At the PBEsol level, the magnesium gallium tin nitride MgGa2SnN4 (space group Pmm2) shows a unit cell volume of 101.2 Å³ and a number of formula units Z of 1.
According to CAM-B3LYP, Sr4SeTe3 (space group Cmmm) has a unit cell volume (16 atoms) of 582.6 Å³.
According to r2SCAN, the thallium titanium fluoride Tl5TiF9 (space group Pmc21) has a unit cell volume (Z = 2) of 575.1 Å³.
According to PBEsol, AgInCl3Br (space group P1) has a unit cell volume (Z = 1) of 188.1 Å³.
According to PBEsol, the lanthanum yttrium copper silicide LaYCu2Si2 (space group P-3m1) has a unit cell volume of 115.6 Å³ and a number of atoms in the cell of 6.
According to r2SCANh, Ag8Zn3Sc4VF28 (space group P-1) has a unit cell volume of 610.7 Å³ and a number of atoms in the cell of 44.
At the PET-OMAD-S (machine-learned potential) level, Pt4Hg intermetallic (space group R-3m) shows a unit cell volume (hexagonal axes) of 237.7 Å³, a number of formula units Z of 3 and a volume per atom of 15.85 Å³.
At the LDA level, HfRhIn5 intermetallic (space group P4/mmm) shows a unit cell volume (7 atoms) of 142.9 Å³.
At the PET-MAD-S 1.6 (machine-learned potential) level, Nb3Mo3PtAl (space group Pmm2) shows a unit cell volume (8 atoms) of 130.4 Å³.
According to MACE-MPA-0 (machine-learned potential), the copper oxide CuO (space group P63/mmc) has a unit cell volume of 169.4 Å³, a number of formula units Z of 6 and a volume per atom of 14.12 Å³.
According to r2SCAN, the lithium tungsten oxide Li2WO4 (space group P-1) has a unit cell volume (14 atoms) of 148.4 Å³ and a volume per atom of 10.60 Å³.
According to PET-MAD-S 1.6 (machine-learned potential), the barium gold nitride Ba2AuN (space group R3m) has a unit cell volume (hexagonal axes, Z = 3) of 335.5 Å³ and a volume per atom of 27.96 Å³.
According to PET-MAD-S 1.6 (machine-learned potential), K2TeI3Br (space group Fmm2) has a unit cell volume (28 atoms) of 1185 Å³.
At the rev-vdW-DF2 level, alpha-Na2B4O7 shows a unit cell volume (Z = 4) of 588.6 Å³.
According to PBEsol, In3AlP3As (space group R3m) has a unit cell volume (hexagonal axes) of 593.5 Å³ and a number of atoms in the cell of 24.
At the PBEsol level, the barium iron lead sulfide Ba2FePbS6 (space group P4/mmm) shows a unit cell volume of 241.2 Å³ and a number of atoms in the cell of 10.
At the LDA level, Sc2O2Se (space group I4/mmm) shows a unit cell volume (Z = 2) of 140.4 Å³ and a volume per atom of 14.04 Å³.
At the LDA level, MgZn2As2P4 (space group P-42m) shows a unit cell volume of 182.9 Å³ and a number of atoms in the cell of 9.
According to PBE+U, the silver thallium manganese fluoride AgTl4MnF9 (space group Pmc21) has a unit cell volume (30 atoms) of 577.2 Å³.
At the PET-OMat-S (machine-learned potential) level, the magnesium cadmium germanide Mg3CdGe2 (space group Pn-3m) shows a unit cell volume of 270.7 Å³ and a number of formula units Z of 2.
According to r2SCAN, the bismuth copper oxide BiCuO2 (space group P21/m) has a unit cell volume of 129.3 Å³, a number of formula units Z of 2 and a volume per atom of 16.16 Å³.
According to r2SCAN, the sodium gold arsenide NaAu2As2 (space group Cmcm) has a unit cell volume (20 atoms) of 502.4 Å³.
According to r2SCAN+D3(BJ), the hafnium titanium germanide HfTiGe (space group R3m) has a unit cell volume (hexagonal axes) of 175.1 Å³ and a number of formula units Z of 3.
According to r2SCAN, the calcium silver oxide CaAgO2 (space group Cmmm) has a unit cell volume (Z = 4) of 211.0 Å³ and a volume per atom of 13.19 Å³.